Calculated properties

Crystal & Space group & Case & Theory & Remark & Result \\
\hline
Hg2P3Cl & C2/c, no. 15 & hole transport & r2SCAN + spin-orbit coupling & - & absolute Seebeck coefficient S(T = 900 K) at doping level N = 1e+18 cm⁻³ 666 μV/K; absolute Seebeck coefficient S(T = 900 K) at doping level N = 1e+19 cm⁻³ 469 μV/K; absolute Seebeck coefficient S(T = 900 K) at doping level N = 1e+20 cm⁻³ 277 μV/K; absolute Seebeck coefficient S(T = 900 K) at doping level N = 1e+21 cm⁻³ 118 μV/K \\
VO(PO4) & P4/n & holes & HSE06 + spin-orbit coupling & The holes are so heavy that they may hop rather than move in bands, which the calculation assumes & absolute Seebeck coefficient S(T = 900 K) at doping level N = 1e+18 cm⁻³ 913 μV/K; absolute Seebeck coefficient S(T = 900 K) at doping level N = 1e+19 cm⁻³ 714 μV/K; absolute Seebeck coefficient S(T = 900 K) at doping level N = 1e+20 cm⁻³ 516 μV/K; absolute Seebeck coefficient S(T = 900 K) at doping level N = 1e+21 cm⁻³ 317 μV/K \\
Li2PbO3 & C2/c, no. 15 & hole transport & r2SCAN + spin-orbit coupling & - & absolute Seebeck coefficient S(T = 900 K) at doping level N = 1e+18 cm⁻³ 899 μV/K; absolute Seebeck coefficient S(T = 900 K) at doping level N = 1e+19 cm⁻³ 701 μV/K; absolute Seebeck coefficient S(T = 900 K) at doping level N = 1e+20 cm⁻³ 503 μV/K; absolute Seebeck coefficient S(T = 900 K) at doping level N = 1e+21 cm⁻³ 304 μV/K \\
Sr3Se2S & Immm, no. 71 & CB electrons & r2SCAN + spin-orbit coupling & - & absolute Seebeck coefficient S(T = 900 K) at doping level N = 1e+18 cm⁻³ -635 μV/K; absolute Seebeck coefficient S(T = 900 K) at doping level N = 1e+19 cm⁻³ -437 μV/K; absolute Seebeck coefficient S(T = 900 K) at doping level N = 1e+20 cm⁻³ -244 μV/K; absolute Seebeck coefficient S(T = 900 K) at doping level N = 1e+21 cm⁻³ -87 μV/K \\
Ba2SiP2 & P21/c, no. 14 & CB electrons & HSE06 + spin-orbit coupling & - & absolute Seebeck coefficient S(T = 900 K) at doping level N = 1e+18 cm⁻³ -453 μV/K; absolute Seebeck coefficient S(T = 900 K) at doping level N = 1e+19 cm⁻³ -414 μV/K; absolute Seebeck coefficient S(T = 900 K) at doping level N = 1e+20 cm⁻³ -227 μV/K; absolute Seebeck coefficient S(T = 900 K) at doping level N = 1e+21 cm⁻³ -78 μV/K \\
HgGeSe & C2/m, no. 12 & CB electrons & HSE06 + spin-orbit coupling & - & absolute Seebeck coefficient S(T = 900 K) at doping level N = 1e+18 cm⁻³ -37 μV/K; absolute Seebeck coefficient S(T = 900 K) at doping level N = 1e+19 cm⁻³ -37 μV/K; absolute Seebeck coefficient S(T = 900 K) at doping level N = 1e+20 cm⁻³ -41 μV/K; absolute Seebeck coefficient S(T = 900 K) at doping level N = 1e+21 cm⁻³ -49 μV/K \\
Bi6HfO8(PO4)2 & C2, no. 5 & hole transport & HSE06 + spin-orbit coupling & - & absolute Seebeck coefficient S(T = 900 K) at doping level N = 1e+18 cm⁻³ 799 μV/K; absolute Seebeck coefficient S(T = 900 K) at doping level N = 1e+19 cm⁻³ 601 μV/K; absolute Seebeck coefficient S(T = 900 K) at doping level N = 1e+20 cm⁻³ 403 μV/K; absolute Seebeck coefficient S(T = 900 K) at doping level N = 1e+21 cm⁻³ 207 μV/K \\
CaTe2 & I4/mcm, no. 140 & CB electrons & HSE06 + spin-orbit coupling & - & absolute Seebeck coefficient S(T = 900 K) at doping level N = 1e+18 cm⁻³ -93 μV/K; absolute Seebeck coefficient S(T = 900 K) at doping level N = 1e+19 cm⁻³ -430 μV/K; absolute Seebeck coefficient S(T = 900 K) at doping level N = 1e+20 cm⁻³ -385 μV/K; absolute Seebeck coefficient S(T = 900 K) at doping level N = 1e+21 cm⁻³ -195 μV/K \\
Cu2MgSnSe4 & I-4, no. 82 & hole transport & r2SCAN + spin-orbit coupling & The undoped crystal's own electrons and holes change the coefficient by 10 μV/K or more up to 10¹⁸ per cm³ at 300 K, up to 10¹⁹ at 600 K and up to 10²⁰ at 900 K, and the second set's often at heavier doping and lower temperature too. Those values, of which some even have their sign reversed, hang on the gap, and on giving electrons and holes the same relaxation time. r2SCAN usually makes a gap too narrow. HSE06 gives these bands a gap of 0.93 eV & absolute Seebeck coefficient S(T = 900 K) at doping level N = 1e+18 cm⁻³ -118 μV/K; absolute Seebeck coefficient S(T = 900 K) at doping level N = 1e+19 cm⁻³ -26 μV/K; absolute Seebeck coefficient S(T = 900 K) at doping level N = 1e+20 cm⁻³ 312 μV/K; absolute Seebeck coefficient S(T = 900 K) at doping level N = 1e+21 cm⁻³ 175 μV/K \\
CaSn5Te6 & C2/m & electrons & r2SCAN + spin-orbit coupling & The undoped crystal's own electrons and holes change the coefficient by 10 μV/K or more up to 10¹⁸ per cm³ at 600 K and up to 10¹⁹ at 900 K, and the second set's often at heavier doping and lower temperature too. Those values hang on the gap, and on giving electrons and holes the same relaxation time. r2SCAN usually makes a gap too narrow. HSE06 gives these bands a gap of 0.51 eV & absolute Seebeck coefficient S(T = 900 K) at doping level N = 1e+18 cm⁻³ -17 μV/K; absolute Seebeck coefficient S(T = 900 K) at doping level N = 1e+19 cm⁻³ -318 μV/K; absolute Seebeck coefficient S(T = 900 K) at doping level N = 1e+20 cm⁻³ -266 μV/K; absolute Seebeck coefficient S(T = 900 K) at doping level N = 1e+21 cm⁻³ -118 μV/K \\
LiTaO3 & P-1, no. 2 & CB electrons & r2SCAN + spin-orbit coupling & The electrons are so heavy that they may hop rather than move in bands, which the calculation assumes & absolute Seebeck coefficient S(T = 900 K) at doping level N = 1e+18 cm⁻³ -847 μV/K; absolute Seebeck coefficient S(T = 900 K) at doping level N = 1e+19 cm⁻³ -648 μV/K; absolute Seebeck coefficient S(T = 900 K) at doping level N = 1e+20 cm⁻³ -450 μV/K; absolute Seebeck coefficient S(T = 900 K) at doping level N = 1e+21 cm⁻³ -248 μV/K \\
Bi3CuS5 & C2/m, no. 12 & hole transport & r2SCAN + spin-orbit coupling & The undoped crystal's own electrons and holes change the coefficient by 10 μV/K or more up to 10¹⁹ per cm³ at 300 K, up to 10²⁰ at 600 K and up to 10²⁰ at 900 K, and the second set's often at heavier doping and lower temperature too. Those values, of which some even have their sign reversed, hang on the gap, and on giving electrons and holes the same relaxation time. r2SCAN usually makes a gap too narrow. HSE06 gives these bands a gap of 0.38 eV & absolute Seebeck coefficient S(T = 900 K) at doping level N = 1e+18 cm⁻³ -2 μV/K; absolute Seebeck coefficient S(T = 900 K) at doping level N = 1e+19 cm⁻³ 7 μV/K; absolute Seebeck coefficient S(T = 900 K) at doping level N = 1e+20 cm⁻³ 88 μV/K; absolute Seebeck coefficient S(T = 900 K) at doping level N = 1e+21 cm⁻³ 118 μV/K \\
HfSiSe & P4/nmm, no. 129 & hole transport & HSE06 + spin-orbit coupling & - & absolute Seebeck coefficient S(T = 900 K) at doping level N = 1e+20 cm⁻³ -2 μV/K; absolute Seebeck coefficient S(T = 900 K) at doping level N = 1e+21 cm⁻³ 10 μV/K \\
zinc-blende Ge0.5Si0.5 & - & hole transport & HSE06 + spin-orbit coupling & - & absolute Seebeck coefficient S(T = 900 K) at doping level N = 1e+18 cm⁻³ 584 μV/K; absolute Seebeck coefficient S(T = 900 K) at doping level N = 1e+19 cm⁻³ 420 μV/K; absolute Seebeck coefficient S(T = 900 K) at doping level N = 1e+20 cm⁻³ 234 μV/K; absolute Seebeck coefficient S(T = 900 K) at doping level N = 1e+21 cm⁻³ 89 μV/K \\
CdBeSe2 & Pna21, no. 33 & hole transport & HSE06 + spin-orbit coupling & - & absolute Seebeck coefficient S(T = 900 K) at doping level N = 1e+18 cm⁻³ 650 μV/K; absolute Seebeck coefficient S(T = 900 K) at doping level N = 1e+19 cm⁻³ 453 μV/K; absolute Seebeck coefficient S(T = 900 K) at doping level N = 1e+20 cm⁻³ 262 μV/K; absolute Seebeck coefficient S(T = 900 K) at doping level N = 1e+21 cm⁻³ 100 μV/K \\
alpha-GeSe & - & CB electrons & HSE06 + spin-orbit coupling & - & absolute Seebeck coefficient S(T = 900 K) at doping level N = 1e+18 cm⁻³ -686 μV/K; absolute Seebeck coefficient S(T = 900 K) at doping level N = 1e+19 cm⁻³ -490 μV/K; absolute Seebeck coefficient S(T = 900 K) at doping level N = 1e+20 cm⁻³ -295 μV/K; absolute Seebeck coefficient S(T = 900 K) at doping level N = 1e+21 cm⁻³ -119 μV/K \\
K2ScSi4O10F & I4/m, no. 87 & hole transport & r2SCAN + spin-orbit coupling & - & absolute Seebeck coefficient S(T = 900 K) at doping level N = 1e+18 cm⁻³ 767 μV/K; absolute Seebeck coefficient S(T = 900 K) at doping level N = 1e+19 cm⁻³ 568 μV/K; absolute Seebeck coefficient S(T = 900 K) at doping level N = 1e+20 cm⁻³ 370 μV/K; absolute Seebeck coefficient S(T = 900 K) at doping level N = 1e+21 cm⁻³ 169 μV/K \\
K2Sn2S5 & C2/c, no. 15 & CB electrons & r2SCAN + spin-orbit coupling & - & absolute Seebeck coefficient S(T = 900 K) at doping level N = 1e+18 cm⁻³ -670 μV/K; absolute Seebeck coefficient S(T = 900 K) at doping level N = 1e+19 cm⁻³ -472 μV/K; absolute Seebeck coefficient S(T = 900 K) at doping level N = 1e+20 cm⁻³ -277 μV/K; absolute Seebeck coefficient S(T = 900 K) at doping level N = 1e+21 cm⁻³ -102 μV/K \\
3R-WSe2 & - & CB electrons & r2SCAN + spin-orbit coupling & The undoped crystal's own electrons and holes change the coefficient by 10 μV/K or more up to 10¹⁸ per cm³ at 900 K, and the second set's often at heavier doping and lower temperature too. Those values hang on the gap, and on giving electrons and holes the same relaxation time. r2SCAN usually makes a gap too narrow. HSE06 gives these bands a gap of 1.36 eV & absolute Seebeck coefficient S(T = 900 K) at doping level N = 1e+18 cm⁻³ -644 μV/K; absolute Seebeck coefficient S(T = 900 K) at doping level N = 1e+19 cm⁻³ -504 μV/K; absolute Seebeck coefficient S(T = 900 K) at doping level N = 1e+20 cm⁻³ -314 μV/K; absolute Seebeck coefficient S(T = 900 K) at doping level N = 1e+21 cm⁻³ -160 μV/K \\
Sr3InRhO6 & R-3c, no. 167 & CB electrons & HSE06 + spin-orbit coupling & - & absolute Seebeck coefficient S(T = 900 K) at doping level N = 1e+18 cm⁻³ -529 μV/K; absolute Seebeck coefficient S(T = 900 K) at doping level N = 1e+19 cm⁻³ -333 μV/K; absolute Seebeck coefficient S(T = 900 K) at doping level N = 1e+20 cm⁻³ -154 μV/K \\
Sr2AgAuO4 & C2/m, no. 12 & hole transport & r2SCAN + spin-orbit coupling & - & absolute Seebeck coefficient S(T = 900 K) at doping level N = 1e+18 cm⁻³ 784 μV/K; absolute Seebeck coefficient S(T = 900 K) at doping level N = 1e+19 cm⁻³ 586 μV/K; absolute Seebeck coefficient S(T = 900 K) at doping level N = 1e+20 cm⁻³ 389 μV/K; absolute Seebeck coefficient S(T = 900 K) at doping level N = 1e+21 cm⁻³ 195 μV/K \\
CaBiO3 & R3 & electrons & HSE06 + spin-orbit coupling & - & absolute Seebeck coefficient S(T = 900 K) at doping level N = 1e+18 cm⁻³ -788 μV/K; absolute Seebeck coefficient S(T = 900 K) at doping level N = 1e+19 cm⁻³ -589 μV/K; absolute Seebeck coefficient S(T = 900 K) at doping level N = 1e+20 cm⁻³ -391 μV/K; absolute Seebeck coefficient S(T = 900 K) at doping level N = 1e+21 cm⁻³ -193 μV/K \\
alpha-BaAl2Ge2 & - & CB electrons & HSE06 + spin-orbit coupling & - & absolute Seebeck coefficient S(T = 900 K) at doping level N = 1e+18 cm⁻³ -30 μV/K; absolute Seebeck coefficient S(T = 900 K) at doping level N = 1e+19 cm⁻³ -34 μV/K; absolute Seebeck coefficient S(T = 900 K) at doping level N = 1e+20 cm⁻³ -67 μV/K; absolute Seebeck coefficient S(T = 900 K) at doping level N = 1e+21 cm⁻³ -49 μV/K \\
Sr2GeTe2S2 & P21/m & holes & r2SCAN + spin-orbit coupling & The undoped crystal's own electrons and holes change the coefficient by 10 μV/K or more up to 10¹⁸ per cm³ at 600 K and up to 10¹⁹ at 900 K, and the second set's often at heavier doping and lower temperature too. Those values hang on the gap, and on giving electrons and holes the same relaxation time. r2SCAN usually makes a gap too narrow. HSE06 gives these bands a gap of 0.99 eV & absolute Seebeck coefficient S(T = 900 K) at doping level N = 1e+19 cm⁻³ 342 μV/K; absolute Seebeck coefficient S(T = 900 K) at doping level N = 1e+20 cm⁻³ 191 μV/K; absolute Seebeck coefficient S(T = 900 K) at doping level N = 1e+21 cm⁻³ 60 μV/K \\
LaGaOS2 & Pbcm, no. 57 & CB electrons & HSE06 + spin-orbit coupling & - & absolute Seebeck coefficient S(T = 900 K) at doping level N = 1e+18 cm⁻³ -585 μV/K; absolute Seebeck coefficient S(T = 900 K) at doping level N = 1e+19 cm⁻³ -388 μV/K; absolute Seebeck coefficient S(T = 900 K) at doping level N = 1e+20 cm⁻³ -203 μV/K; absolute Seebeck coefficient S(T = 900 K) at doping level N = 1e+21 cm⁻³ -78 μV/K \\
Cs2NaYCl6 & Fm-3m, no. 225 & CB electrons & HSE06 + spin-orbit coupling & - & absolute Seebeck coefficient S(T = 900 K) at doping level N = 1e+18 cm⁻³ -790 μV/K; absolute Seebeck coefficient S(T = 900 K) at doping level N = 1e+19 cm⁻³ -592 μV/K; absolute Seebeck coefficient S(T = 900 K) at doping level N = 1e+20 cm⁻³ -394 μV/K; absolute Seebeck coefficient S(T = 900 K) at doping level N = 1e+21 cm⁻³ -200 μV/K \\
Zn2Si2SbAs3 & C2, no. 5 & CB electrons & r2SCAN + spin-orbit coupling & - & absolute Seebeck coefficient S(T = 900 K) at doping level N = 1e+18 cm⁻³ -568 μV/K; absolute Seebeck coefficient S(T = 900 K) at doping level N = 1e+19 cm⁻³ -388 μV/K; absolute Seebeck coefficient S(T = 900 K) at doping level N = 1e+20 cm⁻³ -236 μV/K; absolute Seebeck coefficient S(T = 900 K) at doping level N = 1e+21 cm⁻³ -120 μV/K \\
ThGeTe & I4/mmm, no. 139 & hole transport & HSE06 + spin-orbit coupling & - & absolute Seebeck coefficient S(T = 900 K) at doping level N = 1e+21 cm⁻³ 52 μV/K \\
Pd3Bi2S2 & C2/m, no. 12 & CB electrons & HSE06 + spin-orbit coupling & - & absolute Seebeck coefficient S(T = 900 K) at doping level N = 1e+18 cm⁻³ -12 μV/K; absolute Seebeck coefficient S(T = 900 K) at doping level N = 1e+19 cm⁻³ -12 μV/K; absolute Seebeck coefficient S(T = 900 K) at doping level N = 1e+20 cm⁻³ -12 μV/K; absolute Seebeck coefficient S(T = 900 K) at doping level N = 1e+21 cm⁻³ -7 μV/K \\
Sr4Bi2S & Cmce, no. 64 & CB electrons & HSE06 + spin-orbit coupling & - & absolute Seebeck coefficient S(T = 900 K) at doping level N = 1e+18 cm⁻³ -344 μV/K; absolute Seebeck coefficient S(T = 900 K) at doping level N = 1e+19 cm⁻³ -196 μV/K; absolute Seebeck coefficient S(T = 900 K) at doping level N = 1e+20 cm⁻³ -99 μV/K \\
Hg3O2Cl2 & P21/c, no. 14 & hole transport & r2SCAN + spin-orbit coupling & The undoped crystal's own electrons and holes change the coefficient by 10 μV/K or more up to 10¹⁹ per cm³ at 600 K and up to 10²⁰ at 900 K, and the second set's often at heavier doping and lower temperature too. Those values, of which some even have their sign reversed, hang on the gap, and on giving electrons and holes the same relaxation time. r2SCAN usually makes a gap too narrow. HSE06 gives these bands a gap of 1.29 eV & absolute Seebeck coefficient S(T = 900 K) at doping level N = 1e+18 cm⁻³ -244 μV/K; absolute Seebeck coefficient S(T = 900 K) at doping level N = 1e+19 cm⁻³ -99 μV/K; absolute Seebeck coefficient S(T = 900 K) at doping level N = 1e+20 cm⁻³ 368 μV/K; absolute Seebeck coefficient S(T = 900 K) at doping level N = 1e+21 cm⁻³ 206 μV/K \\
AgCuGa2Se4 & I-4 & holes & r2SCAN + spin-orbit coupling & The undoped crystal's own electrons and holes change the coefficient by 10 μV/K or more up to 10¹⁸ per cm³ at 600 K and up to 10¹⁹ at 900 K, and the second set's often at heavier doping and lower temperature too. Those values, of which some even have their sign reversed, hang on the gap, and on giving electrons and holes the same relaxation time. r2SCAN usually makes a gap too narrow. HSE06 gives these bands a gap of 1.28 eV & absolute Seebeck coefficient S(T = 900 K) at doping level N = 1e+18 cm⁻³ -142 μV/K; absolute Seebeck coefficient S(T = 900 K) at doping level N = 1e+19 cm⁻³ 442 μV/K; absolute Seebeck coefficient S(T = 900 K) at doping level N = 1e+20 cm⁻³ 327 μV/K; absolute Seebeck coefficient S(T = 900 K) at doping level N = 1e+21 cm⁻³ 162 μV/K \\